Calculated properties

monoclinic Sn₂CdI₆ in C2/m, freestanding sheet, number of layers: 2 by r²SCAN+D3(BJ)-ATM → cleavage energy 0.2 J/m2
R-3m PtCoO2(0001) on R-3 MgTiO3(0001) by r²SCAN+rVV10 (remark: this method failed a lab check: work of separation) → separation work 2.57 J/m2
tetragonal Y₂BiO₂(001)/hexagonal ZnO(112̄0) interface by r²SCAN+rVV10 → shortest interatomic distance across the interface 2.26 Å, interface dipole -0.494 eV
orthorhombic Ir₆MnW₅ in Immm by DFT (r2SCAN) → calculated electronic band gap Eg with SOC included 0.00 eV
trigonal NaCsB₂Br₈ in P3̄ by r²SCAN+rVV10 → formation enthalpy -1.0 eV atom⁻¹
La2Cu3 in Cmce by DFT (r2SCAN) → La 5d orbital occupancy per atom 2.5, band center ε_5d − EF of occupied La states -1.88 eV, La 4f orbital occupancy per atom 0.2, band center ε_4f − EF of occupied La states -1.71 eV, Cu 3d orbital occupancy per atom 9.7, band center ε_3d − EF of occupied Cu states -3.16 eV
AgInTe2O8 in C2/m, -1.5% biaxial strain in the (001) plane by hybrid DFT (HSE06) → lowest zone-center optical phonon frequency (negative if imaginary) 36.25 cm⁻¹
monoclinic ordered FeSe₁.₅S₀.₅ in Pm by DFT (r2SCAN) → hull distance 38 meV per atom, atomisation energy per atom 3.64 eV atom⁻¹, volumetric mass density 6.70 g/cc
trigonal AgCu₈Sc₃ in P3m1 by DFT (r2SCAN) → real part of the dielectric constant at a wavelength of 633 nm -5.2, Im(ε) at 633 nm 15
orthorhombic MnSc₃ in Cmcm by DFT (r2SCAN) → maximum integrated spin magnetization within an atomic sphere 3.84 μB
orthorhombic TaLaSr₂N₄ in Pmn2₁, electron carriers by r²SCAN + spin-orbit coupling → (PF/τ)_max (300 K) 7.0 ×10¹⁰ W/(m K² s), (PF/τ)_max (600 K) 18 ×10¹⁰ W/(m K² s), (PF/τ)_max (900 K) 29 ×10¹⁰ W/(m K² s)
rhombohedral InSc₂S in R3̄m, under uniaxial strain of +1.5% in the [11̄00] direction by r²SCAN+D3(BJ)-ATM → mean atomic volume 21 Å3/atom
rhombohedral NbV₃Ta₃ in R3̄ by DFT (r2SCAN) → volumetric mass density 11.66 g/cc, mean nearest-neighbour (NN) spacing 2.706 Å, lattice parameter a 11.91 Å, c lattice constant 5.482 Å, mean Ta–neighbor distance (8 nearest neighbors) 2.753 Å, mean V–neighbor distance (8 nearest neighbors) 2.746 Å
rhombohedral Mg₅Hg₂S₄Se₃ in R3m by PET-OMAD-S (machine-learned potential) → formation enthalpy -1.0 eV atom⁻¹
tetragonal WZr₂N₂ in P4/nmm, (0 0 1) slab by DFT (r2SCAN) → vacuum work function 1.6 eV
tetragonal La₂SmO₄Br in P4/mmm by MACE-MPA-0 (machine-learned potential) → lowest zone-center optical phonon frequency (negative if imaginary) 23.10 cm⁻¹